First-principles data

[MS2] InSnAs (F-43m, #216): theoretical band gap = 0.00 eV
[r²SCAN shifted to the HSE06 gap] Na2CuMgF6 (P21/c): refractive index at 589 nm (along b) = 1.39, refractive index at 589 nm (at 18° from a) = 1.39, refractive index at 589 nm (at 18° from c) = 1.41
[r2SCAN] BaPr2In2O7 (P42/mnm, #136): rms displacement along one axis at 0 K (Ba) = 0.039 Å, rms displacement along one axis at 0 K (Pr) = 0.032 Å, rms displacement along one axis at 0 K (In) = 0.032 Å, rms displacement along one axis at 0 K (O) = 0.061 Å
[PET-MAD-S 1.6 (machine-learned potential)] In3BAs3Sb (Pmm2, #25): shear modulus (Hill average) = 27.34 GPa, Young's modulus (Hill average) = 70.79 GPa, Poisson's ratio (Hill average) = 0.295, Vickers hardness (empirical estimate) = 4.129 GPa, longitudinal speed of sound in a polycrystal = 4.034 km/s, transverse speed of sound in a polycrystal = 2.177 km/s